At the r²SCAN+U level, Sr4AlMoO8 (Cmmm) shows a nearest-neighbour Al–O distance of 1.90 Å, a nearest-neighbour Mo–O distance of 1.94 Å and a nearest-neighbour Sr–O distance of 2.46 Å.
At the HSE06 level, Ba2CeNpS6 (P21/c) shows a computed energy band gap of 2.04 eV.
At the PET-OMat-S (machine-learned potential) level, SrBaBi (I4/mmm) shows a bulk modulus of 22 GPa.
According to r²SCAN+rVV10, C7H6N6O2 (P-1) has an elastic stiffness C24 of -1.6 GPa, an elastic stiffness C25 of -0.6 GPa, an elastic stiffness C26 of 5.2 GPa, an elastic stiffness C34 of 0.2 GPa, an elastic stiffness C35 of -1.7 GPa and an elastic stiffness C36 of 3.1 GPa.